Simulation summary

- Pb2CaI6 (R-3m, #166): r2SCAN+rVV10 ∂Eg/∂p -111 meV/GPa, calculated ∂Eg/∂(ln V) 1.54 eV, calculated dE_g^dir/d ln V 1.54 eV, incompressibility K 13.9 GPa